Computed values

Formula	Space group	Case	Method	Remark	Result
corundum Al<sub>2</sub>O<sub>3</sub>	-	vacancy-assisted diffusion of substitutional Y on Al sites, charge state -3	r²SCAN	this method missed its lab check	migration barrier (in all three dimensions) 2.45 eV
ordered ferroelectric Hf<sub>0.5</sub>Zr<sub>0.5</sub>O<sub>2</sub>	-	C diffusing interstitially, charge state +4	RPA+ on r2SCAN's orbitals	this method missed its lab check	migration barrier (along [1 0 0]) 0.94 eV
bixbyite Y<sub>2</sub>O<sub>3</sub>	-	vacancy-assisted diffusion of substitutional Mg on Y sites, charge state -4	RPA+ on HSE06's orbitals	The guest and the vacancy have formal charges of one sign, so they may repel, and be kept together only by the definition; this method missed its lab check	migration barrier (in all three dimensions) 2.42 eV
CdTe	F-43m	Co migration by the interstitial mechanism, zinc-blende, charge +2, unpaired electrons: 3	r²SCAN	-	migration barrier (in all three dimensions) 0.74 eV
LiTaO3	-	Cu migration by the interstitial mechanism, rhombohedral, charge +1	RPA+ on r2SCAN's orbitals	this method missed its lab check	migration barrier (within the (0 0 1) plane) 0.83 eV
zinc-blende ZnTe	-	vacancy-assisted diffusion of substitutional Cl on Te sites, charge state +1	RPA+ on HSE06's orbitals	this method missed its lab check	migration barrier (in all three dimensions) 2.09 eV
fluorite-type CaF<sub>2</sub>	-	Be diffusing interstitially, charge state +2	r²SCAN	-	migration barrier (in all three dimensions) 0.94 eV
zinc-blende ZnS	-	vacancy-assisted diffusion of substitutional N on S sites, charge state +1	HSE06	-	migration barrier (in all three dimensions) 2.86 eV; top of the highest hop in which the guest moves 2.86 eV
anatase TiO<sub>2</sub>	-	O diffusion via vacancies, charge state +2	r²SCAN	not checked against measurements	migration barrier (one hop, over the second shortest distance, 2.79 Å) 1.37 eV
GeO2	P42/mnm	Co migration by the interstitial mechanism, rutile, charge +2, unpaired electrons: 1	HSE06	By the program's test, r2SCAN's top is a crossing of two electronic states, and not a smooth saddle; If the spin changes on the way, to 3 unpaired electrons, the barrier in r2SCAN could be as low as 0.66 eV; If the spin changes on the way, to 3 unpaired electrons, the barrier in HSE06 could be as low as 0.41 eV	migration barrier (along [0 0 1]) 1.29 eV
rhombohedral YOF	-	La diffusing interstitially, charge state +3	HSE06	In r2SCAN the search met a form with two or more host atoms on other elements' sites, 3.7 eV under the path's top	migration barrier (within the (0 0 1) plane) 3.98 eV
monoclinic ZrO<sub>2</sub>	-	Ge diffusing interstitially, charge state 0	RPA+ on HSE06's orbitals	this method missed its lab check	migration barrier (within the (1 0 0) plane) 2.71 eV